DFT results

Y5AgAu4 in P4/mmm was studied in r2SCAN meta-GGA, where its cell volume equals 232.1 Å³, its number of atoms in the cell equals 10 and its volume per atom equals 23.21 Å³. aluminium monoxycarbide in R-3m was studied in r2SCAN meta-GGA, where its conventional cell volume (hexagonal axes, 24 atoms) equals 236.9 Å³ and its volume per atom equals 9.873 Å³.